Calculated properties

## RbCu3Cl4 [I222]
r2SCAN results
magnetization M: 0.00 μB/atom

## orthorhombic Ba2LaGaS5 [#46]
r2SCAN+rVV10 results
magnetization M: 0.00 μB/atom

## Li$_2$CN$_2$ [I4/mmm]
r2SCAN+rVV10 results
magnetization M: 0.00 μB/atom

## La$_4$Rh$_8$P$_9$ [Cmcm]
r2SCAN results
magnetization M: 0.00 μB/atom

## CaAl2SiO6 [P-1]
r2SCAN results
magnetization M: 0.00 μB/atom

## ThTiCl$_8$ [C2]
r2SCAN+rVV10 results
magnetization M: 0.00 μB/atom

## RhIrTe$_4$ [P-3m1]
r2SCAN results
magnetization M: 0.00 μB/atom

## BiIrWO$_6$ [P2$_1$/c]
r2SCAN results
magnetization M: 0.00 μB/atom

## Zn$_2$BeSe$_3$ [Imm2]
HSE06 results
magnetization M: 0.00 μB/atom

## Na2RaSrAs2 [P4/nmm]
r2SCAN+rVV10 results
magnetization M: 0.00 μB/atom

## NaSr4N2I3 [P-6m2]
r2SCAN results
magnetization M: 0.00 μB/atom

## CoFeO$_3$ [R-3]
r2SCAN+rVV10 results
magnetization M: 0.00 μB/atom